[r2SCAN meta-GGA] Ag₃Sn in Fm3̄m: total magnetic moment per formula unit = 0.00 μB
[PBE+U] Ba₄RuCoO₈ in Cmmm: net magnetic moment = 0.00 μB/formula unit
[r2SCAN+D4] PNH3Br3 in P-1: net moment per formula unit = 0.00 μB
[HSE06 hybrid DFT] LiSiS in P3̄m1: total magnetic moment = 0.00 μB per formula unit
[DFT (PBEsol)] Rh3Te in I4/mmm (remark: the magnetic order is undecided): total magnetic moment = 0.2 μB per formula unit
[r2SCAN meta-GGA] Cs2MgHfO4 in I-4: magnetic moment per formula unit = 0.00 μB
[r2SCAN meta-GGA] Co₄InGe₃ in R3: total spin moment = 3.00 μB/formula unit
[r2SCAN meta-GGA] Sr10Nb5O14N5 in C2/m: total magnetic moment per formula unit = 1.00 μB
[revTPSS] Rb₂CuBrCl₂I in Amm2 (remark: not the ground state; doubtful: the run may have ended in a false, metastable or unconverged electronic or spin state): magnetic moment = 0.00 μB/formula unit
[DFT (PBEsol)] Rh₄CoAl₅ in P4/mmm: total magnetic moment = 0.27 μB/formula unit
[DFT (PBEsol)] ScPd₂Be₃ in P6/mmm: total magnetic moment = 0.00 μB/formula unit
[SCAN] VReFe₄ in F4̄3m (remark: doubtful; another spin order may be lower): total magnetic moment = 8.35 μB/formula unit
[r2SCAN+U] K₂CoF₆ in Fm3̄m: total magnetic moment = 5.00 μB per formula unit
[r2SCAN meta-GGA] Sn2Si in Imm2: magnetic moment = 0.00 μB per formula unit
[r2SCAN+U] Sc₉W₄O₂₆ in C2/m (remark: the magnetic order is undecided): magnetic moment per formula unit = 1.00 μB
[r2SCAN+rVV10] BaSrIr in P2₁/m (remark: the magnetic order is undecided): net moment = 0.3 μB/formula unit
[r2SCAN+rVV10] Rb₃Cu₂CdCl₉ in P3̄m1: net moment per formula unit = 0.00 μB
[r2SCAN meta-GGA] SrCa5O6 in C2/m: net magnetic moment = 0.00 μB/formula unit
[r2SCAN+rVV10] La₃Sb₂S in P3̄m1: net moment per formula unit = 0.00 μB
[r2SCAN+rVV10] Ni₂ZnAs₂ in P6̄m2: net magnetic moment per f.u. = 0.00 Bohr magnetons
[HSEsol] PbSnS₂ in Pmc2₁: total magnetic moment = 0.00 μB per formula unit
[DFT (PBEsol)] Tb₂Cd₃Si₃O₁₂ in Ia3̄d (remark: 4f moments left out): total spin moment = 0.00 μB per formula unit
[r2SCAN meta-GGA] Na₃OsO₄ in P2/c: total magnetic moment per formula unit = 0.00 μB
[DFT (PBE)] UPt₃B₂ in P6/mmm: net moment = 3.14 μB/formula unit
[r2SCAN meta-GGA] Ti₄TaN₄ in I4/m: net magnetic moment = 0.00 μB per formula unit
[HSE06 hybrid DFT] K₆GeO₄(SO₄) in P2₁: total magnetic moment = 0.00 μB per formula unit
[r2SCAN meta-GGA] CsCl-type LaCd in Pm-3m: total magnetic moment per formula unit = 0.45 μB
[HISS] Ni₅CoCu₄Bi₂ in Cm (remark: another spin order may be lower): net magnetic moment = 4.14 μB per formula unit
[r2SCAN meta-GGA] Sr₈Ti₇SiO₂₄ in P4/m: net moment = 0.00 μB/formula unit
[DFT (PBEsol)] Y₅CuAgBi in Fmmm: total spin moment = 0.00 μB per formula unit
[r2SCAN meta-GGA] CsBaCuF5 in C2/c: net magnetic moment = 0.00 μB/formula unit
[r2SCAN meta-GGA] CeFe₃B₂ in Cmmm: magnetic moment = 2.71 μB per formula unit